crystal, space group, method, result, experimental value
BaWO4, P21/c, DFT-HSE06, optical dielectric constant 3.80; refraction index 1.95; Δn 0.083; R (below Eg) 0.104; αe 10.3 Å³ per formula unit, "BaWO4 (tetragonal, I41/a): refractive index 1.84 (at 1064 nm)"
GaVO4, Cmcm, DFT-HSE06, optical dielectric constant 3.92; refraction index 1.98; Δn 0.069; R (below Eg) 0.108; αe 8.10 Å³ per formula unit, -
double perovskite TiNiLa2O6, -, r2SCAN+U and HSE06, optical dielectric constant 4.89; ε_ion 24.1; refraction index 2.21; Δn 0.026; R (below Eg) 0.142; αe 16.4 Å³ per formula unit, -
ZnCd2MgSe4, "I-4, tetragonal", DFT-HSE06, optical dielectric constant 5.51; refraction index 2.35; Δn 0.015; R (below Eg) 0.162; αe 30.0 Å³ per formula unit, -
Mo2FeS4, "C2/c, monoclinic", DFT-HSE06, optical dielectric constant 14.0; refraction index 3.74; Δn 1.120; R (below Eg) 0.335; αe 22.4 Å³ per formula unit, -
KFeH2P2O6, "P63mc, hexagonal", DFT-HSE06, optical dielectric constant 2.82; refraction index 1.68; Δn 0.146; R (below Eg) 0.064; αe 13.6 Å³ per formula unit, -
InYSe3, "P3m1, trigonal", r2SCAN and r2SCAN+rVV10, optical dielectric constant 6.90; ε_ion 5.08; refraction index 2.63; Δn 0.004; R (below Eg) 0.201; αe 22.7 Å³ per formula unit, -
Cs3Fe2Cl9, P-3m1, DFT-HSE06, optical dielectric constant 3.38; refraction index 1.84; Δn 0.050; R (below Eg) 0.087; αe 40.7 Å³ per formula unit, -
Sm2O2CN2, "P-3m1, trigonal", DFT-HSE06, optical dielectric constant 3.73; refraction index 1.93; Δn 0.282; R (below Eg) 0.101; αe 11.9 Å³ per formula unit, -
Al4InCuSe8, "C2, monoclinic", DFT-HSE06, optical dielectric constant 5.92; refraction index 2.43; Δn 0.014; R (below Eg) 0.174; αe 51.4 Å³ per formula unit, -
ZrFeTe, "F-43m, cubic", DFT-HSE06, optical dielectric constant 16.8; refraction index 4.10; Δn 0.000; R (below Eg) 0.370; αe 11.1 Å³ per formula unit, -
tetragonal perovskite TiBaO3, -, DFT-HSE06, optical dielectric constant 4.99; refraction index 2.23; Δn 0.105; R (below Eg) 0.146; αe 8.85 Å³ per formula unit, "electronic permittivity 5.76 (approximate, square of visible refractive index 2.4), refractive index 2.4 (average), size of the birefringence 0.064 (single crystal, at 600 nm)"
VMg2O4, "I41/amd, tetragonal", PBEsol+U, optical dielectric constant 4.24; ε_ion 9.25; refraction index 2.06; Δn 0.021; R (below Eg) 0.120; αe 8.97 Å³ per formula unit, -
MoWS4, "Amm2, orthorhombic", r2SCAN and r2SCAN+rVV10, optical dielectric constant 10.9; ε_ion 0.07; refraction index 3.31; Δn 1.420; R (below Eg) 0.287; αe 20.2 Å³ per formula unit, -
MnIn2Zr2S6, C2/m, DFT-HSE06, optical dielectric constant 8.58; refraction index 2.93; Δn 0.202; R (below Eg) 0.241; αe 45.4 Å³ per formula unit, -
In4BiAgS8, "R3m, rhombohedral", DFT-r2SCAN, optical dielectric constant 7.64; ε_ion 8.08; refraction index 2.76; Δn 0.102; R (below Eg) 0.220; αe 55.2 Å³ per formula unit, -